DFT results

When Na2TlTaSe4 (space group I-42m) is calculated with DD-RSH-CAM with spin-orbit coupling, the calculated lowest direct band-to-band transition energy minus band gap in DD-RSH-CAM is 0.07 eV.
We ran DD-RSH-CAM with spin-orbit coupling on γ-silver sulfoiodide and found that its calculated lowest direct band-to-band transition energy minus band gap in DD-RSH-CAM is 0.44 eV.
We ran DD-RSH-CAM with spin-orbit coupling on RbNaIn2Te4 (space group I422) and found that its calculated lowest direct band-to-band transition energy minus band gap in DD-RSH-CAM is 0.35 eV.
When Ca3In2N4 (space group C2/c) is calculated with DD-RSH-CAM with spin-orbit coupling, the calculated lowest direct band-to-band transition energy minus band gap in DD-RSH-CAM is 0.00 eV.
We ran DD-RSH-CAM with spin-orbit coupling on lutetium oxyselenide (space group P-3m1) and found that its calculated lowest direct band-to-band transition energy minus band gap in DD-RSH-CAM is 0.09 eV.
When potassium dichloroiodate(I) (space group Pa-3) is calculated with DD-RSH-CAM with spin-orbit coupling, the calculated lowest direct band-to-band transition energy minus band gap in DD-RSH-CAM is 0.05 eV.
We ran DD-RSH-CAM with spin-orbit coupling on Zn2(BO3)(OH) (space group P21) and found that its calculated lowest direct band-to-band transition energy minus band gap in DD-RSH-CAM is 0.19 eV.
We ran DD-RSH-CAM on K2MgH4 (space group I4/mmm) and found that its calculated lowest direct band-to-band transition energy minus band gap in DD-RSH-CAM is 0.39 eV.
When Na2ZnGeS4 (space group I-4) is calculated with DD-RSH-CAM with spin-orbit coupling, the calculated lowest direct band-to-band transition energy minus band gap in DD-RSH-CAM is 0.00 eV.
When wurtzite zinc(II) sulfide is calculated with DD-RSH-CAM with spin-orbit coupling, the calculated lowest direct band-to-band transition energy minus band gap in DD-RSH-CAM is 0.00 eV and the screening parameter μ is 1.29 Å⁻¹.
When chalcopyrite cadmium silicon diarsenide (space group I-42d) is calculated with DD-RSH-CAM with spin-orbit coupling, the calculated lowest direct band-to-band transition energy minus band gap in DD-RSH-CAM is 0.00 eV.
We ran DD-RSH-CAM with spin-orbit coupling on Zn2Si2As3P (space group C2) and found that its calculated lowest direct band-to-band transition energy minus band gap in DD-RSH-CAM is 0.00 eV.
When CaPb2Cl6 (space group Immm) is calculated with DD-RSH-CAM with spin-orbit coupling, the calculated lowest direct band-to-band transition energy minus band gap in DD-RSH-CAM is 0.18 eV.
When LiBeAs (space group P4/nmm) is calculated with DD-RSH-CAM with spin-orbit coupling, the calculated lowest direct band-to-band transition energy minus band gap in DD-RSH-CAM is 0.34 eV.
When Mg2ZnBeS4 (space group I-4) is calculated with DD-RSH-CAM with spin-orbit coupling, the calculated lowest direct band-to-band transition energy minus band gap in DD-RSH-CAM is 0.00 eV.
When K4CdZnS4 (space group I222) is calculated with DD-RSH-CAM with spin-orbit coupling, the calculated lowest direct band-to-band transition energy minus band gap in DD-RSH-CAM is 0.00 eV.
When CsLaO2 (space group P63/mmc) is calculated with DD-RSH-CAM with spin-orbit coupling, the calculated lowest direct band-to-band transition energy minus band gap in DD-RSH-CAM is 0.00 eV.
When Ba2BiNbO6 (space group R-3) is calculated with DD-RSH-CAM with spin-orbit coupling, the calculated lowest direct band-to-band transition energy minus band gap in DD-RSH-CAM is 0.03 eV.